Computed values

With r2SCAN+rVV10, we obtain for SrSnTe2 in R-3m a formation energy of -1.10 eV/atom. With DFT-HSE06, we obtain for Li3GdAs2 in P-3m1 a calculated least direct gap of 1.56 eV. With r2SCAN + SOC, we obtain for CB electrons in alpha-PbF₂ in Pnma, no. 62 a highest power factor over relaxation time (300 K) of 16 ×10¹⁰ W/(m K² s), a highest power factor over relaxation time (600 K) of 42 ×10¹⁰ W/(m K² s) and a highest power factor over relaxation time (900 K) of 59 ×10¹⁰ W/(m K² s). Calculations on C6H9BrN2Se2 in C2/c (on the lattice of C6H9BrN2S2) with rVV10 (remark: doubtful) yield a hole mass (harmonic mean over directions) of 2.883 m_e. With MS-B86bl, we obtain for a V_Ag× center (site 3 of 3) in SnAg₅Mg₆ in C2/m, no. 12 (24-atom simulation cell) a density of states within about 0.4 eV of the Fermi level of 0.296 states/eV per atom. With r2SCAN+U, we obtain for MoVSr₂O₆ in Cmme, no. 67 an electron density of states mass of 2.2 m_e, an effective density of conduction states at 300 K of 8.2e+19 per cm³, a distance to the next conduction band of its spin of 0.00 eV, a hole mass of 2.7 m_e, a hole density of states mass of 3.7 m_e and an effective density of valence states at 300 K of 1.8e+20 per cm³. With r2SCAN+U, we obtain for Co₂As₂O₅ in Pccn, no. 56 a formation energy of -1.18 eV/atom. Calculations on GaSiAsS in P3m1, no. 156 (at a temperature of 300 K) with r2SCAN+rVV10 yield a frequency below which heat is carried in 100 nm grains (50%) of 90 cm-1 and a frequency below which heat is carried in 100 nm grains (90%) of 140 cm-1.